Task: estimate the r2SCAN with independent particles and HSE06's gap, at long wavelengths result for Be5Te3Se2 (I-4m2).
Answer: long-wave birefringence by independent particles 0.010 and long-wave refractive index by independent particles 2.53

Task: estimate the r2SCAN+U with independent particles and r2SCAN+U's gap, at long wavelengths result for TiV<sub>2</sub>O<sub>6</sub> (Cm).
Answer: long-wave birefringence by independent particles 0.343 and long-wave refractive index by independent particles 2.57